Calculated properties

tetragonal LiPd in I41/amd, No. 141 | r2SCAN | energy of formation -0.33 eV/atom
cubic Cs2CaMgF6 in Fm-3m, No. 225 | HSE06 | calculated band gap 9.49 eV